MgZn2WN4 [I-42m] was studied in r²SCAN (remark: signs depend on the cell's orientation), where its electrooptic constant r63 equals 2.52 pm/V and its electrooptic constant r41 equals 2.03 pm/V. monoclinic AsS2 [P21] was studied in r2SCAN and r2SCAN+rVV10 (remark: signs depend on the cell's orientation), where its electrooptic constant r22 equals -3.77 pm/V, its electrooptic constant r12 equals -0.34 pm/V, its electrooptic constant r32 equals -0.33 pm/V, its electrooptic constant r43 equals -0.31 pm/V, its electrooptic constant r61 equals -0.25 pm/V and its electrooptic constant r41 equals 0.08 pm/V. monoclinic Mo2CaO7 [P21] was studied in r²SCAN (remark: signs depend on the cell's orientation), where its electrooptic constant r61 equals 1.18 pm/V, its electrooptic constant r43 equals -0.85 pm/V, its electrooptic constant r12 equals 0.72 pm/V, its electrooptic constant r63 equals 0.50 pm/V, its electrooptic constant r22 equals 0.50 pm/V and its electrooptic constant r41 equals -0.49 pm/V. Within r2SCAN and r2SCAN+rVV10, hexagonal MoTe2 (molybdenum ditelluride) [P-6m2] (remark: signs depend on the cell's orientation) is found to have an electrooptic constant r22 of 0.06 pm/V. monoclinic AlPO4 (aluminium phosphate) [P21] was studied in r²SCAN (remark: signs depend on the cell's orientation), where its electrooptic constant r12 equals 0.23 pm/V, its electrooptic constant r41 equals -0.20 pm/V, its electrooptic constant r52 equals -0.17 pm/V, its electrooptic constant r63 equals -0.14 pm/V, its electrooptic constant r43 equals 0.12 pm/V and its electrooptic constant r61 equals 0.09 pm/V. Within r²SCAN, ZnGa2S4 [P-42m] (remark: signs depend on the cell's orientation) is found to have an electrooptic constant r41 of -2.01 pm/V and an electrooptic constant r63 of -1.92 pm/V. monoclinic Al7InN8 [Cm] was studied in r²SCAN (remark: signs depend on the cell's orientation), where its electrooptic constant r42 equals -0.09 pm/V, its electrooptic constant r33 equals 0.04 pm/V, its electrooptic constant r13 equals 0.03 pm/V and its electrooptic constant r51 equals 0.00 pm/V. melilite-type ZnBa2Ge2OS6 was studied in r²SCAN (remark: signs depend on the cell's orientation), where its electrooptic constant r63 equals 0.88 pm/V and its electrooptic constant r41 equals 0.68 pm/V. Within r²SCAN, monoclinic Cu2SiS3 [Cc] (remark: signs depend on the cell's orientation) is found to have an electrooptic constant r21 of 1.83 pm/V, an electrooptic constant r62 of 1.78 pm/V, an electrooptic constant r42 of 1.75 pm/V, an electrooptic constant r11 of -1.53 pm/V, an electrooptic constant r23 of 1.30 pm/V and an electrooptic constant r31 of 0.99 pm/V. Within r2SCAN and r2SCAN+rVV10, orthorhombic GaPSe2S2 [P222] (remark: signs depend on the cell's orientation) is found to have an electrooptic constant r52 of 1.88 pm/V, an electrooptic constant r41 of 1.27 pm/V and an electrooptic constant r63 of 1.02 pm/V. Within r²SCAN, monoclinic Mo2ZnO7 [P21] (remark: signs depend on the cell's orientation) is found to have an electrooptic constant r22 of -4.39 pm/V, an electrooptic constant r43 of -1.74 pm/V, an electrooptic constant r41 of -1.10 pm/V, an electrooptic constant r12 of -0.56 pm/V, an electrooptic constant r61 of -0.47 pm/V and an electrooptic constant r52 of -0.46 pm/V. Sr2ScAlS5 [Cmc21] was studied in r²SCAN (remark: signs depend on the cell's orientation), where its electrooptic constant r42 equals -1.10 pm/V, its electrooptic constant r23 equals -1.08 pm/V, its electrooptic constant r13 equals 0.74 pm/V, its electrooptic constant r51 equals 0.70 pm/V and its electrooptic constant r33 equals -0.57 pm/V. tetragonal Ba4As2O [I4mm] was studied in r2SCAN and r2SCAN+rVV10 (remark: signs depend on the cell's orientation), where its electrooptic constant r51 equals 8.51 pm/V, its electrooptic constant r33 equals -5.63 pm/V and its electrooptic constant r13 equals 3.17 pm/V. MgIn2Te2Se2 [C2] was studied in r2SCAN and r2SCAN+rVV10 (remark: signs depend on the cell's orientation), where its electrooptic constant r12 equals 6.15 pm/V, its electrooptic constant r61 equals 4.75 pm/V, its electrooptic constant r43 equals -4.61 pm/V, its electrooptic constant r32 equals -4.21 pm/V, its electrooptic constant r41 equals 0.84 pm/V and its electrooptic constant r52 equals 0.63 pm/V. hexagonal HfAg2F6 [P-62m] was studied in r²SCAN (remark: signs depend on the cell's orientation), where its electrooptic constant r11 equals 1.68 pm/V. BiB3O6 [Pca21] was studied in r²SCAN (remark: signs depend on the cell's orientation), where its electrooptic constant r33 equals -7.89 pm/V, its electrooptic constant r13 equals -4.59 pm/V, its electrooptic constant r23 equals -3.77 pm/V, its electrooptic constant r51 equals -1.52 pm/V and its electrooptic constant r42 equals -1.10 pm/V. Within r2SCAN and r2SCAN+U, tetragonal CoYSrO4 [I4mm] (remark: signs depend on the cell's orientation) is found to have an electrooptic constant r13 of 6.32 pm/V, an electrooptic constant r51 of 3.71 pm/V and an electrooptic constant r33 of -0.18 pm/V. Within r2SCAN and r2SCAN+rVV10, triclinic NbSeO5 [P1] (remark: signs depend on the cell's orientation) is found to have an electrooptic constant r13 of 7.54 pm/V, an electrooptic constant r23 of 6.96 pm/V, an electrooptic constant r51 of 4.81 pm/V, an electrooptic constant r52 of 4.52 pm/V, an electrooptic constant r12 of 4.44 pm/V and an electrooptic constant r11 of 3.92 pm/V. Within r2SCAN and r2SCAN+rVV10, monoclinic CdSbP [C2] (remark: signs depend on the cell's orientation) is found to have an electrooptic constant r12 of 0.63 pm/V and an electrooptic constant r43 of -0.11 pm/V. Within r²SCAN, tetragonal InCu2BSe4 [I-4] (remark: signs depend on the cell's orientation) is found to have an electrooptic constant r51 of 3.81 pm/V, an electrooptic constant r13 of 3.51 pm/V, an electrooptic constant r41 of 1.75 pm/V and an electrooptic constant r63 of 0.65 pm/V. wurtzite GaN [P63mc] was studied in r²SCAN (remark: signs depend on the cell's orientation), where its electrooptic constant r33 equals 0.56 pm/V, its electrooptic constant r13 equals -0.31 pm/V and its electrooptic constant r51 equals -0.04 pm/V. BiPdSbO6 [P312] was studied in r²SCAN (remark: signs depend on the cell's orientation), where its electrooptic constant r22 equals -3.18 pm/V and its electrooptic constant r41 equals 2.97 pm/V. Within r²SCAN, CoPS [Pca21] (remark: signs depend on the cell's orientation) is found to have an electrooptic constant r33 of -0.99 pm/V, an electrooptic constant r23 of 0.58 pm/V, an electrooptic constant r42 of 0.34 pm/V, an electrooptic constant r13 of 0.30 pm/V and an electrooptic constant r51 of 0.20 pm/V. Within r²SCAN, monoclinic IrSiS [P21] (remark: signs depend on the cell's orientation) is found to have an electrooptic constant r41 of -0.07 pm/V and an electrooptic constant r52 of 0.01 pm/V. HfTi2Ni4Sb4 [I-42m] was studied in r²SCAN (remark: signs depend on the cell's orientation), where its electrooptic constant r41 equals 0.21 pm/V and its electrooptic constant r63 equals 0.14 pm/V. Within r²SCAN, BiNb3(PO4)6 [R3] (remark: signs depend on the cell's orientation) is found to have an electrooptic constant r33 of 1.73 pm/V, an electrooptic constant r11 of -0.74 pm/V, an electrooptic constant r13 of -0.48 pm/V, an electrooptic constant r22 of -0.43 pm/V, an electrooptic constant r41 of -0.30 pm/V and an electrooptic constant r51 of 0.15 pm/V. K2ReH9 [P-62m] was studied in r²SCAN (remark: signs depend on the cell's orientation), where its electrooptic constant r11 equals 0.88 pm/V. Within r2SCAN and r2SCAN+rVV10, triclinic SnAg2BaSe3S [P1] (remark: signs depend on the cell's orientation) is found to have an electrooptic constant r43 of 4.67 pm/V, an electrooptic constant r11 of -4.02 pm/V, an electrooptic constant r53 of 3.60 pm/V, an electrooptic constant r22 of -2.53 pm/V, an electrooptic constant r32 of 2.40 pm/V and an electrooptic constant r23 of -2.16 pm/V. orthorhombic Bi2MgCaSr [Cmc21] was studied in r2SCAN and r2SCAN+rVV10 (remark: signs depend on the cell's orientation), where its electrooptic constant r33 equals 2.56 pm/V, its electrooptic constant r23 equals -1.56 pm/V, its electrooptic constant r51 equals 1.08 pm/V, its electrooptic constant r42 equals -0.76 pm/V and its electrooptic constant r13 equals 0.14 pm/V. Sr3CaHf4O12 [Pm] was studied in r²SCAN (remark: signs depend on the cell's orientation), where its electrooptic constant r21 equals 0.27 pm/V, its electrooptic constant r23 equals -0.25 pm/V, its electrooptic constant r51 equals -0.08 pm/V and its electrooptic constant r33 equals -0.07 pm/V. KAl2(PO4)2(OH)·4H2O [Pba2] was studied in r2SCAN and r2SCAN+rVV10 (remark: signs depend on the cell's orientation), where its electrooptic constant r42 equals -2.69 pm/V, its electrooptic constant r51 equals -1.46 pm/V, its electrooptic constant r23 equals -1.04 pm/V, its electrooptic constant r13 equals -1.04 pm/V and its electrooptic constant r33 equals -0.40 pm/V. Within r²SCAN, hexagonal barium monoaluminate [P63] (remark: signs depend on the cell's orientation) is found to have an electrooptic constant r41 of -0.75 pm/V, an electrooptic constant r51 of 0.36 pm/V, an electrooptic constant r13 of 0.04 pm/V and an electrooptic constant r33 of 0.00 pm/V.